Simulation summary

At the PET-MAD-S 1.6 (machine-learned potential) level, Bi4 Cu1 Pd3 Sr2 in P-4m2 shows a cell volume (Z = 1) of 253.3 Å³ and a volume per atom of 25.33 Å³.
At the PBE level, RuIrSi4 in P4/mmm shows a unit cell volume (Z = 1) of 92.45 Å³.
According to SevenNet-l3i5 (machine-learned potential), Cd1 In8 Ni1 in C222 has a volume of the conventional unit cell (20 atoms) of 504.0 Å³ and a volume per atom of 25.20 Å³.
According to PBE, W2MoN3 in P-62m has a cell volume (Z = 1) of 61.76 Å³.
According to r2SCAN, Ge1 Li2 O6 Te1 in R3 has a cell volume (hexagonal axes) of 280.8 Å³ and a number of formula units Z of 3.
According to r2SCAN, Li2PdH4 in I4/mmm has a unit cell volume (14 atoms) of 129.8 Å³.
According to LDA, La2AgInSb4 in P-4m2 has a unit-cell volume (Z = 1) of 210.4 Å³.
At the r2SCAN level, TaFe3C in P4/mmm shows a volume of the unit cell of 59.80 Å³, a number of atoms in the cell of 5 and a volume per atom of 11.96 Å³.
According to ωB97X, stannite silver zinc tin sulfide has a conventional cell volume (16 atoms) of 375.8 Å³.
At the PBEsol level, KAl2NbO6 in C2/c shows a unit cell volume (40 atoms) of 574.0 Å³ and a volume per atom of 14.35 Å³.
At the PBEsol level, W2MoCo in R-3m shows a cell volume (hexagonal axes, 12 atoms) of 174.3 Å³.
According to CAM-B3LYP, LiS in P63/mmc has a unit cell volume (8 atoms) of 131.5 Å³.